First-principles data

ZrBa₆Se₂S₆ (Fm-3m, no. 225)
functional: DFT (PBEsol)
conventional cell volume (60 atoms): 1974 Å³
volume per atom: 32.91 Å³